DFT results

| Compound | Space group | Theory | Result |
|---|---|---|---|
| Ca2GaSnN3 | Cm | r²SCAN | magnetic moment per atom 0.0 μ_B/atom |
| potassium hexachloropalladate(IV) (100) [Fm3̄m] covered by titanium nitride (100) [Fm3̄m] | - | r²SCAN+rVV10 | minimum interfacial distance 2.40 Å; interface dipole potential -2.12 eV |